Simulation summary

When electrons in ZnGaAlO4 (Imma) is calculated with HSE06+SOC, the (S²σ/τ)_max at room temperature is 2.4 ×10¹⁰ W/(m K² s), the (S²σ/τ)_max at T = 600 K is 6.5 ×10¹⁰ W/(m K² s) and the (S²σ/τ)_max at T = 900 K is 12 ×10¹⁰ W/(m K² s).

When free holes in Ca2GeS3 (No. 71) is calculated with r2SCAN+SOC, the (S²σ/τ)_max at room temperature is 38 ×10¹⁰ W/(m K² s), the (S²σ/τ)_max at T = 600 K is 74 ×10¹⁰ W/(m K² s) and the (S²σ/τ)_max at T = 900 K is 90 ×10¹⁰ W/(m K² s).

We ran r2SCAN+SOC on free holes in Li3Zn2SbO6 (No. 12) and found that its (S²σ/τ)_max at room temperature is 24 ×10¹⁰ W/(m K² s), its (S²σ/τ)_max at T = 600 K is 42 ×10¹⁰ W/(m K² s) and its (S²σ/τ)_max at T = 900 K is 48 ×10¹⁰ W/(m K² s).

We ran r2SCAN+SOC on electrons in BaB6 (Pm-3m) (remark: The undoped crystal's own electrons and holes change the coefficient by 10 μV/K or more up to 10¹⁹ per cm³ at 300 K, up to 10²⁰ at 600 K and up to 10²⁰ at 900 K, and the second set's often at heavier doping and lower temperature too. Those values hang on the gap, and on giving electrons and holes the same relaxation time. r2SCAN usually makes a gap too narrow. HSE06 gives these bands a gap of 0.40 eV) and found that its (S²σ/τ)_max at room temperature is 6.4 ×10¹⁰ W/(m K² s), its (S²σ/τ)_max at T = 600 K is 17 ×10¹⁰ W/(m K² s) and its (S²σ/τ)_max at T = 900 K is 31 ×10¹⁰ W/(m K² s).